Computed values

Ga2Al2P3Sb [Amm2]; PET-MAD-S 1.6 (machine-learned potential) (remark: without LO-TO splitting); highest zone-center phonon 409 cm⁻¹
Zn3Au4Cr [R-3m]; r2SCAN; shear modulus 23.0 GPa; Young's modulus 65.1 GPa; Poisson ratio 0.42; density 13.5 g/cm³; hydrostatic bulk modulus 130 GPa; universal anisotropy index 7.3
Be3Co4B [P4/mmm]; r2SCAN; resistivity times mean free path along worst axis 20.7 ×10⁻¹⁶ Ω m²
CeTl2P2S7 [P21/c], at the r2SCAN+rVV10 geometry; B3LYP; calculated band gap 3.52 eV
ZnCu2GeTeS3 [Cm]; HSE06; calculated least direct gap 1.13 eV; calculated band gap with spin-orbit coupling 1.11 eV; calculated least direct gap with spin-orbit coupling 1.11 eV
BeSnP2 [I-42d], P on Sn's site, in the growth that favours it most; r2SCAN with HSE06 band edges; formation energy with Fermi level in mid gap 1.17 eV
Ga2Te2Se [Cc]; r2SCAN and r2SCAN+rVV10 (remark: signs depend on the cell's orientation); Pockels coefficient (r42) -1.77 pm/V; Pockels coefficient (r62) 0.53 pm/V; Pockels coefficient (r23) -0.01 pm/V; Pockels coefficient (r21) 0.00 pm/V
PdRhYGe2 [P4/nmm]; r2SCAN (remark: metallic, and in good metals electrons carry most of the heat); bulk over shear modulus 3.34; longitudinal sound speed 4.86 km/s; transverse sound speed 2.25 km/s; mean sound speed 2.53 km/s; Debye temperature 288 K; minimum lattice thermal conductivity 0.76 W/(m K)
In2BaTe2S2 [Cccm]; r2SCAN+rVV10; calculated band gap 2.01 eV
LiYbS2 (lithium ytterbium sulfide) [R-3m]; r2SCAN; mean Bader charge (Li) 0.91 e; mean Bader charge (Yb) 1.85 e; mean Bader charge (S) -1.38 e
Au2ZnF8(010) slab [P21/c], F-terminated, with AuF2 (out of AuF3), F (out of AuF3) and Zn beneath; r2SCAN; outer atoms move out from slab middle (F) -0.14 Å
Ni4HfCaSi4 [P4/mmm]; r2SCAN; quadrupole coupling size (Hf) 256 MHz; highest NQR line (Hf) 54.9 MHz; field gradient Vzz (Ni) 0.56 ×10²¹ V/m²; field gradient's asymmetry (Ni) 0.72; quadrupole coupling size (Ni) 2.21 MHz; highest NQR line (Ni) 1.20 MHz
Pd5B [P21/c]; r2SCAN, for the best-conducting or the mean polarisation (remark: above a zero of ε1 at 5.35 eV that is too damped to count); energy of the lowest plasmon for the best-conducting or the mean polarisation 22.90 eV
BaLa2InN [P4/mmm]; r2SCAN (remark: doubtful); Drude plasma energy (along c) 2.369 eV; resistivity times mean free path, ρλ (in the basal plane) 30.55 10⁻¹⁶ Ω m²
ZnAuNiLa2 [P21/m]; r2SCAN; nearest neighbours (Ni–Zn) 2.50 Å; nearest neighbours (La–Ni) 2.73 Å; nearest neighbours (Au–Zn) 2.80 Å
Mo2V3 [R-3m], 3 GPa; r2SCAN; lowest optical phonon at the zone centre (negative if imaginary) 209.8 cm⁻¹
Na2AgP [Cmcm], (100) surface; r2SCAN+rVV10; surface energy 0.52 J/m²
VLi2F6 [P42/mnm]; r2SCAN+U; percent change of axes for 1 percent of volume (a) 0.32; percent change of axes for 1 percent of volume (c) 0.35
Bi3SbTe6 [R-3m]; r2SCAN+rVV10; bulk modulus 30 GPa
GaMn6Ge [P-6m2], Fe replacing Mn (site 2 of 2), on 1 of 18 sublattice sites; PBEsol (remark: doubtful: the cells may be in different spin or electronic states, so their differences needn't come from the stated change); density of states within about 0.4 eV of the Fermi level 1.134 states/eV per atom; spin polarisation near the Fermi level 26.64 %; net spin moment of the cell 20.36 μB; largest spin moment on one atom 2.102 μB
Ac3N2Cl3 [Cmcm]; r2SCAN+rVV10; mean Bader basin volume (Ac) 24.4 Å³; mean Bader basin volume (N) 17.2 Å³; mean Bader basin volume (Cl) 29.3 Å³
Hf2Zr8Ti [C2/m]; r2SCAN; largest spin moment within a sphere 1.42 μB
FeMg2AmH8 [P-3m1]; r2SCAN; nearest neighbours (Fe–H) 1.56 Å; nearest neighbours (Mg–H) 1.92 Å; nearest neighbours (Am–H) 2.55 Å
ZnCuIrSr [R3m]; r2SCAN; density of states within about 0.2 eV of the Fermi level 0.425 states/eV per atom; mean Fermi velocity 5.043 10⁵ m/s
BiSn4Te5 [I4/m], S replacing Te (next to 1 Bi and 5 Sn), on 1 of 15 sublattice sites; HSE06 (remark: doubtful: the cells may differ in a second way, such as a distortion that only some of them made, so their differences needn't come from the stated change); density of states within about 0.4 eV of the Fermi level 0.185 states/eV per atom
RhNiBi2O8 [P2/m]; r2SCAN+U; quadrupole coupling size (Ni) 21.5 MHz; highest NQR line (Ni) 10.8 MHz; field gradient Vzz (Rh) -16.1 ×10²¹ V/m²; field gradient's asymmetry (Rh) 0.58
Bi2BeK4 [R-3m]; r2SCAN+rVV10; quadrupole coupling size (Bi) 35.1 MHz; highest NQR line (Bi) 5.85 MHz
Heusler AlHfPd2 [Fm-3m]; r2SCAN; density 10.67 g/cm³; energy above competing phases -2 meV/atom; cohesive energy 5.37 eV/atom; states at Fermi level 0.55 per eV per atom
ZnPt2Mg8 [Immm]; r2SCAN; reflectance (450 nm) 69 %; reflectance (550 nm) 66 %; reflectance (633 nm) 66 %; reflectance (650 nm) 67 %
UNaKBr6 [P-31c]; r2SCAN+U; formation energy -1.77 eV per atom
MnSe2O8 [C2/m], calculated at 300 K; r2SCAN+rVV10; isochoric heat capacity 2.20 MJ/(m³ K)
CdAt [P-3m1]; r2SCAN+rVV10; layer ionisation energy 5.72 eV; layer electron affinity 3.59 eV; layer thickness between outermost nuclei 6.08 Å; layer strain when freed 0.0 %; layer spacing in the crystal 9.57 Å; shortest contact between layers 4.31 Å